Calculated properties

When RhCoAs₂ (Pmn2₁) is calculated with DFT-LDA, the unit-cell volume is 111.8 Å³, the number of atoms in the cell is 8 and the volume per atom is 13.97 Å³.

When Hg₂ZnS₂Se (Cmc2₁) is calculated with r²SCAN, the unit-cell volume is 595.6 Å³, the number of formula units Z is 4 and the volume per atom is 24.82 Å³.